DFT results

C7H7LaN2O8 (P-1), (01-1) surface, ending in O over H (out of HN), CH, O (out of HO), half a plane of C, CO, H (out of HO), N (out of HN), N and C, from the bulk band edges by HSE06 -> surface electron affinity (EA) 4.18 eV
monoclinic Sr2MnMoO6 by r2SCAN+U -> density ρ 5.46 g cm⁻³, energy above the lowest-energy combination of other phases -14 meV/atom; vs observed: Sr2MnMoO6 ((NH4)3FeF6 type, Fm-3m): density = 5.516 g/cm³ (X-ray density)
theta-Al2O3 (C2/m), at 600 K by r2SCAN -> phonon thermal conductivity along the a axis 13 W/m-K, κ_lat (b axis) 22 W/m-K, c-axis phonon thermal conductivity k_ph 15 W/m-K
brucite MDH by r2SCAN+rVV10 -> O–H nearest-neighbor distance 0.96 Å, Mg–O nearest-neighbor distance 2.09 Å